1. NbIr3 (space group Pm-3m): r²SCAN ε1 at 633 nm 23, ε2 at 633 nm 44
2. V2AlB6 (space group P6/mmm): r²SCAN ε1 at 633 nm 0.84, ε2 at 633 nm 24